Calculated properties

Formula; Symmetry; Functional; Result; observed
Sr3PdZn3; #12; r2SCAN; "mean Bader basin volume (Sr) 22.9 Å³; mean Bader basin volume (Pd) 29.4 Å³; mean Bader basin volume (Zn) 31.5 Å³"; -
Y4Ti3SnO14; R-3m; r2SCAN; bulk modulus 198 GPa; -
aluminium oxide (Al2O3); #15; r2SCAN; "gap slope with pressure 47.8 meV/GPa; calculated gap slope with log volume -10.3 eV; hydrostatic bulk modulus 216 GPa"; Al2O3 (sapphire, R-3c): bulk modulus 252 GPa (298 K)
RbK2AcI6; #146; r2SCAN+rVV10; "mean Bader charge (Rb) 0.84 e; mean Bader charge (K) 0.84 e; mean Bader charge (Ac) 2.07 e; mean Bader charge (I) -0.76 e"; -